DFT results

| compound | symmetry | method | result |
|---|---|---|---|
| radium strontium oxide (RaSr5O6) | C2/m, #12 | HSE06 hybrid DFT | theoretical bandgap energy 4.29 eV |
| potassium thallium fluoride (KTl2F3) | Immm, #71 | r2SCAN meta-GGA | fluorine 2p occupation number per atom 5.7; occupied F 2p band center relative to the valence band maximum -2.55 eV |